Calculated properties

At the BEEF-vdW level, GeSe (space group R-3m) (remark: doubtful: it relaxed to a cell whose proportions differ from the given one's by over 8%) shows a cell volume V (hexagonal axes) of 329.7 Å³, a number of formula units Z of 6 and a volume per atom of 27.48 Å³.
According to PW91, AuAsO2 (space group R-3m) has a unit-cell volume (hexagonal axes, 12 atoms) of 179.4 Å³ and a volume per atom of 14.95 Å³.
At the vdW-DF2 level, InSiTe3 (space group P-31m) shows a cell volume V (10 atoms) of 358.6 Å³.
At the rev-vdW-DF2 level, Pb2O3 (space group R-3) shows a volume of the unit cell (hexagonal axes) of 504.5 Å³ and a number of atoms in the cell of 30.
At the r²SCAN level, CaNi9Al9 (space group R3m) shows a unit-cell volume (hexagonal axes, Z = 3) of 754.1 Å³.
At the r²SCAN+rVV10 level, K2Li2TeSe (space group Pmc21) shows a unit cell volume (12 atoms) of 311.2 Å³.
At the GGA-PBEsol level, TaW3Si3Ge (space group Pmm2) shows a unit cell volume of 119.8 Å³ and a number of formula units Z of 1.
At the SevenNet-l3i5 (machine-learned potential) level, V2Ag4GaSi (space group R-3m) shows a unit cell volume (hexagonal axes) of 394.0 Å³ and a number of atoms in the cell of 24.
At the GGA-PBE level, RbGd2F7 (space group Fd-3m) shows a unit cell volume of 1437 Å³, a number of formula units Z of 8 and a volume per atom of 17.96 Å³.
At the r²SCAN level, Co5O8 (space group F-43m) shows a cell volume V of 503.4 Å³ and a number of atoms in the cell of 52.
At the r²SCAN+D4+SOC level, MgHgZnCdTe4 (space group Cm) shows a cell volume V of 523.6 Å³ and a number of formula units Z of 2.
According to r²SCAN, TiNi6Cu (space group P4/mmm) has a volume of the unit cell (8 atoms) of 88.48 Å³ and a volume per atom of 11.06 Å³.
According to r²SCAN+U, NiAl2GeO6 (space group R3) has a unit cell volume (hexagonal axes) of 270.6 Å³ and a number of formula units Z of 3.
At the r²SCAN level, Fe2CoAl (space group Immm) shows a unit-cell volume of 94.88 Å³ and a number of formula units Z of 2.
At the HSE level, BeWO4 (space group F-43m) shows a cell volume V (Z = 4) of 473.8 Å³ and a volume per atom of 19.74 Å³.
At the N12 level, RhAl (space group P2/m) shows a cell volume (6 atoms) of 82.42 Å³.
At the MACE-MPA-0 (machine-learned potential) level, Ca2AuGaO4 (space group P4/mmm) shows a conventional cell volume of 108.2 Å³ and a number of atoms in the cell of 8.
According to r²SCAN, WMnP2 (space group P63/mmc) has a unit cell volume of 111.7 Å³ and a number of atoms in the cell of 8.
According to r²SCAN, HfTi5N5 (space group C2/m) has a cell volume V of 236.9 Å³ and a number of formula units Z of 2.
At the r²SCAN+rVV10 level, RhPt2Cu4Ni (space group I4/mmm) shows a cell volume V (16 atoms) of 201.2 Å³.
According to PBE+D3(BJ), InGaPSb (space group R3m) has a unit cell volume (hexagonal axes) of 325.4 Å³ and a number of atoms in the cell of 12.
According to r²SCAN+rVV10, Rb2KTe3 (space group Pbam) has a cell volume (24 atoms) of 904.8 Å³ and a volume per atom of 37.70 Å³.
At the HSE level, Cr4Sn (space group I4/m) shows a unit cell volume of 127.8 Å³, a number of formula units Z of 2 and a volume per atom of 12.78 Å³.
At the r²SCAN+rVV10 level, BaSnS2 (space group P21/c) shows a volume of the conventional unit cell (16 atoms) of 448.8 Å³ and a volume per atom of 28.05 Å³.